| Crystal | Functional | Conventional cell volume [Å³] | Number of formula units Z |
|---|---|---|---|
| strontiofluorite (F2Sr) | DFT (PBE) | 201.7 | 4 |